crystal  space group  case  theory  remark  result
NiAs-type PtBi  P63/mmc  dilute Ga solute  r2SCAN meta-GGA  it replaces Bi; with a chemical potential of -0.56 eV for the replaced atom  heat of solution from its element -0.93 eV
cubic ScZrAl4  F-43m, no. 216  -  MS1  -  density of states within about 0.2 eV of the Fermi level 0.378 states/eV per atom
K2RuI6  Fm-3m  -  HSE12s  -  magnetic moment 0.22 μB/atom
amorphous Co73B20Zr7  -  -  r2SCAN meta-GGA  a learned potential made the glass  density 8.17 g/cm³